Computed values

C6H8AuN3 (space group C2/m)
functional: r2SCAN+rVV10
electron density of states mass: 0.82 m_e
effective density of conduction states at 300 K: 1.9e+19 per cm³
distance to the next conduction band: 1.12 eV
hole mass: 0.40 m_e
hole density of states mass: 2.0 m_e
effective density of valence states at 300 K: 6.9e+19 per cm³

ordered Hg0.5Cd0.25Zn0.25S (space group I-42m, no. 121), Hg_Cd
functional: HSE06 hybrid DFT
remark: further charges may be stable
transition level above valence band (+2/0): 0.04 eV
transition level below conduction band (+2/0): 1.33 eV